{"formula": "VInF4", "sg": "C2/c", "xc": "r2SCAN+U", "mean on site force constant (In) [N/m]": 37, "mean on site force constant (V) [N/m]": 376, "mean on site force constant (F) [N/m]": 110}
{"formula": "beta-cobalt(II) sulfate", "xc": "r2SCAN+U", "mean on site force constant (Co) [N/m]": 166, "mean on site force constant (S) [N/m]": 1222, "mean on site force constant (O) [N/m]": 371}